Simulation summary

Within r2SCAN+rVV10, intermetallic La₁₂Co₅Ni (C2/m) is found to have an orbital-resolved DOS at E_F for La 5d (eV⁻¹ per La atom) of 0.99, an orbital-resolved DOS at E_F for La 4f (eV⁻¹ per La atom) of 0.087, an orbital-resolved DOS at E_F for Co 3d (eV⁻¹ per Co atom) of 0.26 and an orbital-resolved DOS at E_F for Ni 3d (eV⁻¹ per Ni atom) of 0.10.
intermetallic LaBi₅ (Cmmm) was studied in r2SCAN+rVV10, where its orbital-resolved DOS at E_F for La 5d (eV⁻¹ per La atom) equals 0.41, its orbital-resolved DOS at E_F for La 4f (eV⁻¹ per La atom) equals 0.18, its orbital-resolved DOS at E_F for Bi 6s (eV⁻¹ per Bi atom) equals 0.028 and its orbital-resolved DOS at E_F for Bi 6p (eV⁻¹ per Bi atom) equals 0.45.
intermetallic Y₂RhAu (P4/mmm) was studied in r2SCAN, where its orbital-resolved DOS at E_F for Y 4d (eV⁻¹ per Y atom) equals 0.54, its orbital-resolved DOS at E_F for Rh 4d (eV⁻¹ per Rh atom) equals 0.47 and its orbital-resolved DOS at E_F for Au 5d (eV⁻¹ per Au atom) equals 0.093.
Zr₄CAs₂N (P3̄m1) was studied in r2SCAN, where its orbital-resolved DOS at E_F for Zr 4d (eV⁻¹ per Zr atom) equals 0.59, its orbital-resolved DOS at E_F for C 2p (eV⁻¹ per C atom) equals 0.092, its orbital-resolved DOS at E_F for As 4s (eV⁻¹ per As atom) equals 0.009, its orbital-resolved DOS at E_F for As 4p (eV⁻¹ per As atom) equals 0.16 and its orbital-resolved DOS at E_F for N 2p (eV⁻¹ per N atom) equals 0.047.
Within r2SCAN, yttrium tin sulfide (Y₆SnS₅) (C2/m) is found to have an orbital-resolved DOS at E_F for Y 4d (eV⁻¹ per Y atom) of 0.57, an orbital-resolved DOS at E_F for Sn 5s (eV⁻¹ per Sn atom) of 0.003, an orbital-resolved DOS at E_F for Sn 5p (eV⁻¹ per Sn atom) of 0.21 and an orbital-resolved DOS at E_F for S 3p (eV⁻¹ per S atom) of 0.062.
Within r2SCAN, intermetallic V₂CrMn₃ (P4/mmm) is found to have an orbital-resolved DOS at E_F for V 3d (eV⁻¹ per V atom) of 0.27, an orbital-resolved DOS at E_F for Cr 3d (eV⁻¹ per Cr atom) of 0.33 and an orbital-resolved DOS at E_F for Mn 3d (eV⁻¹ per Mn atom) of 0.18.
intermetallic WMn₅ (F4̄3m) was studied in r2SCAN, where its orbital-resolved DOS at E_F for W 5d (eV⁻¹ per W atom) equals 0.54 and its orbital-resolved DOS at E_F for Mn 3d (eV⁻¹ per Mn atom) equals 0.62.
Within r2SCAN, zirconium titanium sulfide (Zr₂Ti₃S₂) (C2/m) is found to have an orbital-resolved DOS at E_F for Zr 4d (eV⁻¹ per Zr atom) of 0.46, an orbital-resolved DOS at E_F for Ti 3d (eV⁻¹ per Ti atom) of 0.86 and an orbital-resolved DOS at E_F for S 3p (eV⁻¹ per S atom) of 0.035.
Within r2SCAN, intermetallic La₂Ag₂Zn₃ (C2/m) is found to have an orbital-resolved DOS at E_F for La 5d (eV⁻¹ per La atom) of 1.16, an orbital-resolved DOS at E_F for La 4f (eV⁻¹ per La atom) of 0.12, an orbital-resolved DOS at E_F for Ag 4d (eV⁻¹ per Ag atom) of 0.042 and an orbital-resolved DOS at E_F for Zn 3d (eV⁻¹ per Zn atom) of 0.007.
Within r2SCAN, Ca3Pb (Pm-3m) is found to have an orbital-resolved DOS at E_F for Ca 3d (eV⁻¹ per Ca atom) of 0.041, an orbital-resolved DOS at E_F for Pb 6s (eV⁻¹ per Pb atom) of 0.00 and an orbital-resolved DOS at E_F for Pb 6p (eV⁻¹ per Pb atom) of 0.077.
Ba2Ag3Sn6 (P-62m) was studied in r2SCAN, where its orbital-resolved DOS at E_F for Ba 5d (eV⁻¹ per Ba atom) equals 0.40, its orbital-resolved DOS at E_F for Ag 4d (eV⁻¹ per Ag atom) equals 0.064, its orbital-resolved DOS at E_F for Sn 5s (eV⁻¹ per Sn atom) equals 0.076 and its orbital-resolved DOS at E_F for Sn 5p (eV⁻¹ per Sn atom) equals 0.39.
Sc₃GeSe₂ (Immm) was studied in r2SCAN, where its orbital-resolved DOS at E_F for Sc 3d (eV⁻¹ per Sc atom) equals 0.53, its orbital-resolved DOS at E_F for Ge 4s (eV⁻¹ per Ge atom) equals 0.003, its orbital-resolved DOS at E_F for Ge 4p (eV⁻¹ per Ge atom) equals 0.091 and its orbital-resolved DOS at E_F for Se 4p (eV⁻¹ per Se atom) equals 0.049.
Within r2SCAN, ytterbium lead oxide (Yb₃PbO) (Pm3̄m) is found to have an orbital-resolved DOS at E_F for Yb 5d (eV⁻¹ per Yb atom) of 0.046, an orbital-resolved DOS at E_F for Yb 4f (eV⁻¹ per Yb atom) of 0.42, an orbital-resolved DOS at E_F for Pb 6s (eV⁻¹ per Pb atom) of 0.002, an orbital-resolved DOS at E_F for Pb 6p (eV⁻¹ per Pb atom) of 0.019 and an orbital-resolved DOS at E_F for O 2p (eV⁻¹ per O atom) of 0.010.
Within r2SCAN, intermetallic Ba₂Mg₄Zn₃Al (P4̄m2) is found to have an orbital-resolved DOS at E_F for Ba 5d (eV⁻¹ per Ba atom) of 1.14, an orbital-resolved DOS at E_F for Zn 3d (eV⁻¹ per Zn atom) of 0.004 and an orbital-resolved DOS at E_F for Al 3p (eV⁻¹ per Al atom) of 0.72.
Within r2SCAN, intermetallic TiRhPtZn (F4̄3m) is found to have an orbital-resolved DOS at E_F for Ti 3d (eV⁻¹ per Ti atom) of 0.94, an orbital-resolved DOS at E_F for Rh 4d (eV⁻¹ per Rh atom) of 1.12, an orbital-resolved DOS at E_F for Pt 5d (eV⁻¹ per Pt atom) of 0.45 and an orbital-resolved DOS at E_F for Zn 3d (eV⁻¹ per Zn atom) of 0.008.
Within r2SCAN, ordered Hf₀.₅Ti₀.₅PdCuIn (P4̄m2) is found to have an orbital-resolved DOS at E_F for Hf 5d (eV⁻¹ per Hf atom) of 0.79, an orbital-resolved DOS at E_F for Ti 3d (eV⁻¹ per Ti atom) of 1.22, an orbital-resolved DOS at E_F for Pd 4d (eV⁻¹ per Pd atom) of 0.16, an orbital-resolved DOS at E_F for Cu 3d (eV⁻¹ per Cu atom) of 0.14, an orbital-resolved DOS at E_F for In 5s (eV⁻¹ per In atom) of 0.014 and an orbital-resolved DOS at E_F for In 5p (eV⁻¹ per In atom) of 0.23.
Within r2SCAN+rVV10, barium tin arsenide (BaSnAs₂) (I4/mcm) is found to have an orbital-resolved DOS at E_F for Ba 5d (eV⁻¹ per Ba atom) of 0.004, an orbital-resolved DOS at E_F for Sn 5s (eV⁻¹ per Sn atom) of 0.003, an orbital-resolved DOS at E_F for Sn 5p (eV⁻¹ per Sn atom) of 0.002, an orbital-resolved DOS at E_F for As 4s (eV⁻¹ per As atom) of 0.001 and an orbital-resolved DOS at E_F for As 4p (eV⁻¹ per As atom) of 0.038.
intermetallic Tb₅NiPb₃ (P6₃/mcm) was studied in r2SCAN, where its orbital-resolved DOS at E_F for Tb 5d (eV⁻¹ per Tb atom) equals 1.06, its orbital-resolved DOS at E_F for Ni 3d (eV⁻¹ per Ni atom) equals 0.44, its orbital-resolved DOS at E_F for Pb 6s (eV⁻¹ per Pb atom) equals 0.016 and its orbital-resolved DOS at E_F for Pb 6p (eV⁻¹ per Pb atom) equals 0.23.
Within r2SCAN, SrCo4B4 (P42/n) is found to have an orbital-resolved DOS at E_F for Sr 4d (eV⁻¹ per Sr atom) of 0.18, an orbital-resolved DOS at E_F for Co 3d (eV⁻¹ per Co atom) of 0.46 and an orbital-resolved DOS at E_F for B 2p (eV⁻¹ per B atom) of 0.17.
Within r2SCAN, titanium tantalum niobium boride (TiTa₂Nb₂B₆) (Cmmm) is found to have an orbital-resolved DOS at E_F for Ti 3d (eV⁻¹ per Ti atom) of 0.42, an orbital-resolved DOS at E_F for Ta 5d (eV⁻¹ per Ta atom) of 0.33, an orbital-resolved DOS at E_F for Nb 4d (eV⁻¹ per Nb atom) of 0.39 and an orbital-resolved DOS at E_F for B 2p (eV⁻¹ per B atom) of 0.047.
CuMn3I8 (C2/m) was studied in r2SCAN+U+rVV10, where its orbital-resolved DOS at E_F for Cu 3d (eV⁻¹ per Cu atom) equals 0.73, its orbital-resolved DOS at E_F for Mn 3d (eV⁻¹ per Mn atom) equals 0.024 and its orbital-resolved DOS at E_F for I 5p (eV⁻¹ per I atom) equals 0.24.
Within r2SCAN, nickel telluride (Ni₃Te₂) (P2₁/m) is found to have an orbital-resolved DOS at E_F for Ni 3d (eV⁻¹ per Ni atom) of 0.85, an orbital-resolved DOS at E_F for Te 5s (eV⁻¹ per Te atom) of 0.023 and an orbital-resolved DOS at E_F for Te 5p (eV⁻¹ per Te atom) of 0.46.
Within r2SCAN, europium copper zinc phosphide (Eu₃Cu₂Zn₂P₄) (P3̄m1) is found to have an orbital-resolved DOS at E_F for Eu 5d (eV⁻¹ per Eu atom) of 0.20, an orbital-resolved DOS at E_F for Eu 4f (eV⁻¹ per Eu atom) of 0.62, an orbital-resolved DOS at E_F for Cu 3d (eV⁻¹ per Cu atom) of 0.032, an orbital-resolved DOS at E_F for Zn 3d (eV⁻¹ per Zn atom) of 0.003 and an orbital-resolved DOS at E_F for P 3p (eV⁻¹ per P atom) of 0.059.
Sc₃AsSe₂ (Immm) was studied in r2SCAN, where its orbital-resolved DOS at E_F for Sc 3d (eV⁻¹ per Sc atom) equals 0.86, its orbital-resolved DOS at E_F for As 4s (eV⁻¹ per As atom) equals 0.003, its orbital-resolved DOS at E_F for As 4p (eV⁻¹ per As atom) equals 0.059 and its orbital-resolved DOS at E_F for Se 4p (eV⁻¹ per Se atom) equals 0.062.